Computed values

crystal, space group, theory, remark, result
Cd1 Er1 Ga1 Y1, F-43m, PBEsol, -, unit cell volume 376.4 Å³; number of formula units Z 4; volume per atom 23.52 Å³
Au1 Ca2 Cu1 P2, P-6m2, r2SCAN, -, unit cell volume 118.2 Å³; number of formula units Z 1
Mg1 Sr1 Tl2, Fm-3m, HSE06, -, unit cell volume 455.5 Å³; number of formula units Z 4
Ac1 N1, Fm-3m, r2SCANh, -, unit cell volume (8 atoms) 169.0 Å³; volume per atom 21.12 Å³
Co1 Nb2 Ru3, Cmmm, r2SCAN, -, unit cell volume 172.5 Å³; number of formula units Z 2
Al1 As1 Ga1 N1, P1, PBEsol, -, unit cell volume (Z = 4) 260.9 Å³
Mo1 S4 W1, P-6m2, GFN1-xTB (tight binding), doubtful: it relaxed to a cell whose proportions differ from the given one's by over 8%, unit cell volume 103.8 Å³; number of formula units Z 1; volume per atom 17.30 Å³
Ag2 Mn1 S8 V3, R3m, r2SCAN+rVV10, -, "unit cell volume (hexagonal axes, Z = 3) 774.9 Å³; volume per atom 18.45 Å³"
Co2Ni2Ru3, Cm, PBEsol, -, unit cell volume 166.2 Å³; number of formula units Z 2
Cu1 In5 Y1, P4/mmm, r2SCAN, -, unit cell volume (7 atoms) 161.9 Å³
YAuO2, R-3m, r2SCAN, -, "unit cell volume (hexagonal axes, Z = 3) 198.0 Å³"
Na1 Sc4 Se5, R3m, r2SCAN+rVV10, -, "unit cell volume (hexagonal axes, 30 atoms) 637.8 Å³; volume per atom 21.26 Å³"